crystal & symmetry & method & magnetic moment [μB per atom] \\
\hline
MnSbS2Br & C2/m & r²SCAN+rVV10 & 0.00 \\
cadmium manganese bromide CdMn$_{2}$Br$_{6}$ & C2/m, No. 12 & r²SCAN+U+rVV10 & 0.00 \\